Computed values

DFT (PBE) run on ScBr₃ (R-3, no. 148) finished: unit cell volume (hexagonal axes, 24 atoms) = 869.8 Å³
DFT (PBEsol) run on Ta₁₀CuPd (P-1, no. 2) finished: conventional cell volume (12 atoms) = 203.9 Å³
MACE-MPA-0 (machine-learned potential) run on La2MnSiO6 (P4/mmm) finished: volume of the conventional unit cell = 117.7 Å³, number of formula units Z = 1
r²SCAN+rVV10 run on MgIn₈ (Immm, no. 71) finished: unit cell volume = 448.2 Å³, number of formula units Z = 2, volume per atom = 24.90 Å³
DFT (r2SCAN) run on CeAu4ZnGa (I-4m2) finished: cell volume V (Z = 2) = 263.8 Å³
hybrid DFT (HSE06) run on CoPt₇ (Fm-3m, no. 225) (remark: doubtful) finished: unit cell volume (Z = 4) = 477.6 Å³, volume per atom = 14.93 Å³
DFT (r2SCAN) run on HfVGa (P4/nmm) finished: conventional cell volume (6 atoms) = 100.2 Å³
DFT (PBEsol) run on NbRu₂Al (P4/mmm, no. 123) finished: volume of the conventional unit cell (4 atoms) = 57.42 Å³
DFT (PBEsol) run on GaAl₂PAs₂ (P3m1, no. 156) finished: unit cell volume (Z = 1) = 132.0 Å³, volume per atom = 22.00 Å³
SevenNet-0 (machine-learned potential) run on Sc4PS4 (I4/m) finished: volume of the unit cell = 359.6 Å³, number of atoms in the cell = 18
AM05 run on spinel CuV₂S₄ finished: volume of the conventional unit cell = 902.2 Å³, number of formula units Z = 8
DFT (r2SCAN) run on EuAuSb (P6₃/mmc, no. 194) finished: unit cell volume (Z = 2) = 161.6 Å³, volume per atom = 26.94 Å³